Computed values

Formula, Space group, Theory, Result
NbVN2, "P-6m2, hexagonal", PET-OMAD-S (machine-learned potential), unit cell volume (4 atoms) 38.31 Å³
Na2LaBiS4, "P2/m, monoclinic", PET-OMat-S (machine-learned potential), unit cell volume 201.0 Å³; number of formula units Z 1
Cd4SeSTe2, "P4/mmm, tetragonal", r2SCAN+rVV10, unit cell volume 196.7 Å³; number of atoms in the cell 8; volume per atom 24.59 Å³
Ag5CuGaSn, "Pmm2, orthorhombic", DFT (PBE), unit cell volume (Z = 1) 141.7 Å³
VPd5Au4, "P4/mmm, tetragonal", r2SCAN meta-GGA, unit cell volume 158.2 Å³; number of formula units Z 1
BaZn, "R-3m, rhombohedral", BEEF-vdW, unit cell volume (hexagonal axes) 490.9 Å³; number of formula units Z 6
Ti4ZrMo3C4, R3m, HSE06 hybrid DFT, unit cell volume (hexagonal axes) 470.3 Å³; number of formula units Z 3
L12 Pt3Pb, Pm-3m, r2SCAN+rVV10, unit cell volume (4 atoms) 67.64 Å³; volume per atom 16.91 Å³